Crystal & Symmetry & Case & Method & Result \\
\hline
ScCoIn & Cmcm, No. 63 & - & r2SCAN & avg. Im ε$_{inter}$ for λ from 800 to 2500 nm 26 \\
NbW$_{2}$S$_{4}$Te$_{2}$ & Cm, No. 8 & sheet, layer count 2 & r2SCAN+rVV10 & DOS within ~0.2 eV of E$_{F}$ 0.356 states/eV per atom \\